compound  symmetry  method  computed band gap [eV]
tetragonal Al2Co3Si  P4/mmm  PBEsol+DMFT  0.0